crystal  space group  theory  elastic constant (C11) [GPa]  elastic constant (C12) [GPa]  elastic constant (C13) [GPa]  elastic constant (C22) [GPa]  elastic constant (C23) [GPa]  elastic constant (C33) [GPa]
CsB7O10(OH)2  C2/c  r2SCAN  52.4  49.5  12.4  69.2  20.0  63.8
Nb2CrTe4  C2/m, No. 12  r2SCAN  112  34.5  25.2  116  43.7  140